Calculations on monoclinic Na₂ScPS₄ [P2/m, no. 10] with DFT-r2SCAN yield a calculated band gap of 1.3 eV.